[r2SCAN+rVV10] Ag1 Na2 Sb1 (#63): incompressibility = 28 GPa